First-principles data

Calculations on Pb2O(SeO3) (C2/m, monoclinic) with HSE06 yield a calculated minimum direct band gap of 3.81 eV. With PET-MAD-S 1.6 (machine-learned potential), we obtain for HfZrH4 (Fd-3m, cubic) a bulk modulus of 105 GPa.